First-principles data

Rh/ZrO2 gate stack / r2SCAN with HSE06 band edges (remark: a learned potential made the glass; doubtful) / Schottky barrier Φp 3.146 eV
Mg3Zr on amorphous SiO2 / r2SCAN with HSE06 band edges (remark: a learned potential made the glass; doubtful) / Schottky barrier Φp 5.888 eV
amorphous Y0.7Ga0.3O1.5 on GaN / r2SCAN with hybrid band edges (remark: a learned potential made the glass) / hole tunneling barrier 1.147 eV
Al0.8Be0.2O1.4/GaN heterojunction / r2SCAN with hybrid band edges (remark: a learned potential made the glass) / hole tunneling barrier 1.365 eV